Calculated properties

CuC4N6 in P42/mnm by DFT-PBEsol (remark: doubtful) → unit cell volume 354.1 Å³, number of atoms in the cell 22
InAl2GaPAs3 in Pm by DFT-PBEsol → unit cell volume (8 atoms) 187.0 Å³, volume per atom 23.37 Å³
PtMgF6 in P-31c by DFT (r2SCAN) → cell volume 192.0 Å³, number of formula units Z 2
BiTaNa2Se6 in R-3 by DFT-PBEsol → unit cell volume (hexagonal axes, Z = 3) 773.4 Å³
Cd2SiO4 in Fddd by DFT (r2SCAN) → unit cell volume 700.6 Å³, number of atoms in the cell 56
Ir3ScB4 in P63/m by DFT (r2SCAN) → unit cell volume (16 atoms) 172.0 Å³
Am2MnO2Se2 in P-4m2 by DFT (r2SCAN) → unit cell volume (7 atoms) 139.9 Å³
CuRhSc2 in Fm-3m by PET-OMAD-S (machine-learned potential) → unit cell volume (16 atoms) 261.3 Å³
Co3VB2 in P6/mmm by HSE12s (remark: doubtful: it relaxed to a cell whose proportions differ from the given one's by over 8%) → unit cell volume 55.02 Å³, number of formula units Z 1, volume per atom 9.169 Å³
A15 IrV3 in Pm-3n by DFT (r2SCAN) → cell volume 107.6 Å³, number of atoms in the cell 8, volume per atom 13.45 Å³
NiCu in Cmmm by PET-OMat-S (machine-learned potential) → volume of the conventional unit cell (Z = 2) 44.99 Å³
ordered Zn0.5Cd0.5In2O4 in F-43m by DFT (r2SCAN) → volume of the unit cell (56 atoms) 751.0 Å³
TaVO4 in P-4m2 by rev-vdW-DF2 → cell volume (Z = 1) 60.06 Å³
ZrHf2S6 in C2/m by PBE+D3(BJ) → volume of the unit cell (18 atoms) 388.9 Å³
Pt2CaO4 in P42/mmc by DFT (r2SCAN) → cell volume (14 atoms) 184.7 Å³
rock-salt KCl in Fm-3m by DFT (LDA) → unit-cell volume 226.2 Å³, number of atoms in the cell 8
titanium(IV) oxychloride in P4/mmm by PET-OMat-S (machine-learned potential) → volume of the conventional unit cell 88.01 Å³, number of formula units Z 1
CrTi2O5 in Cmcm by DFT-PBE → unit cell volume (Z = 4) 369.9 Å³
Cd2Sr2BaO5 in C2/m by hybrid DFT (HSE06) → conventional cell volume (20 atoms) 321.4 Å³
aluminium monotelluride in P-6m2 by HSE06+D3 → cell volume (8 atoms) 235.0 Å³
Sn5PbN8 in F-43m by hybrid DFT (HSE06) → volume of the unit cell (56 atoms) 746.5 Å³
CsCuMnF6 in C2/c by DFT (r2SCAN) → unit cell volume (36 atoms) 560.2 Å³, volume per atom 15.56 Å³
C11H7N in P21 by rVV10 → conventional cell volume (38 atoms) 374.1 Å³
zirconium disulphide in Fd-3m by DFT (LDA) → cell volume V (48 atoms) 1057 Å³
Cd2TeS in I-42d by r²SCAN+rVV10 → cell volume V 470.9 Å³, number of formula units Z 4
PdAu7 in Fm-3m by hybrid DFT (HSE06) → unit cell volume 550.5 Å³, number of formula units Z 4
LiMoAsO6 in R3 by DFT (r2SCAN) → volume of the unit cell (hexagonal axes) 273.5 Å³, number of formula units Z 3, volume per atom 10.13 Å³
Co2IrAs3S3 in P21 by DFT (r2SCAN) → cell volume 273.4 Å³, number of atoms in the cell 18, volume per atom 15.19 Å³
AcNi2SrO6 in Fm-3m by DFT (r2SCAN) → conventional cell volume 452.4 Å³, number of atoms in the cell 40
SnSi2Ge3 in Cm by DFT-PBE → unit-cell volume (12 atoms) 292.8 Å³
BaCoIrAs2 in F222 by PET-OMat-S (machine-learned potential) → volume of the conventional unit cell 419.2 Å³, number of atoms in the cell 20, volume per atom 20.96 Å³
AuRuMo in I4mm by hybrid DFT (HSE06) → unit cell volume 92.97 Å³, number of formula units Z 2